Calculated properties

At the r²SCAN+rVV10 level, La$_{2}$Te$_{4}$SeS (Amm2, no. 38) shows an isochoric molar heat capacity at 50 K of 92.8 J/(mol K), an isochoric molar heat capacity at 100 K of 156.8 J/(mol K), an isochoric molar heat capacity at 200 K of 187.2 J/(mol K), an isochoric molar heat capacity at 298 K of 193.6 J/(mol K), an isochoric molar heat capacity at 600 K of 198.4 J/(mol K) and an isochoric molar heat capacity at 1000 K of 199.2 J/(mol K).